Computed values

brannerite cadmium metavanadate, Cd vacancy, defect formation energy minimized over growth conditions by r2SCAN with HSE06 band edges -> formation energy at the VBM for charge state +3 -0.54 eV, formation energy at the VBM for charge state +2 0.22 eV, formation energy at the VBM for charge state +1 2.45 eV, formation energy at the VBM for charge state -2 5.89 eV
Ce2Pt2Pb (space group P4/mbm) by DFT (r2SCAN) -> cerium 5d density of states at the Fermi energy per eV per cerium atom 0.59, cerium 4f density of states at the Fermi energy per eV per cerium atom 1.20, platinum 5d density of states at the Fermi energy per eV per platinum atom 0.14, lead 6s density of states at the Fermi energy per eV per lead atom 0.028, lead 6p density of states at the Fermi energy per eV per lead atom 0.42
PdSCl4 (space group C2/c) by r2SCAN+rVV10 -> me* at 4° from c 0.53 m_e, effective mass of electrons at an angle of 4° to the normal of the (100) plane 0.88 m_e, me*[010] 48 m_e
FeBON (space group Pmc2₁) by DFT (r2SCAN) -> volume per atom 8.0 Å³ per atom
Nb(100)/single-layer WS₂ contact by r2SCAN+rVV10 (remark: the sheet didn't stay whole) -> rigid work of separation 2.386 J m⁻², interface distance d 2.177 Å, contact work function 3.653 eV, E_vac(with sheet) − E_vac(without sheet) 0.853 eV
kermesite (antimony oxysulfide), at a temperature of 300 K by r2SCAN+rVV10 -> median mean free path (MFP) of heat-conducting phonons 22 nm, median group speed of heat-conducting phonon modes 1.9 km/s, τ_median of heat-conducting phonons 11 ps
Mg4HfN4 (space group Cmcm) by DFT (r2SCAN) -> volume per atom 12.9 Å³ per atom
I4/mmm WSi₂(001) on top of F4̄3m ZnS(110) by r2SCAN+rVV10 (remark: this method failed a lab check: work of separation) -> work of separation 1.32 J m⁻²
AgPt (space group P4/nmm), (110) surface, 3.9 Å slab by DFT (PBEsol) (remark: doubtful) -> electronic DOS in a window of about ±0.2 eV centered on the Fermi energy 1.273 states/eV per atom
a-InAsTe (atomic ratio In:As:Te = 20:8:72) by r2SCAN+rVV10 (remark: a learned potential made the glass; this method failed its lab check; its conductivities tend to be low) -> thermal conductivity at 600 K from Allen-Feldman theory 0.136 W/mK
PuPbCl₆ (space group R3̄) by r2SCAN+rVV10 shifted to the HSE06 gap -> refractive index perpendicular to the c axis at 589 nm 2.06, refractive index along the c axis at 589 nm 2.13
AgGaSiSe4 (space group I-4) by r2SCAN+rVV10 and r2SCAN -> elastic modulus c16 0.9 GPa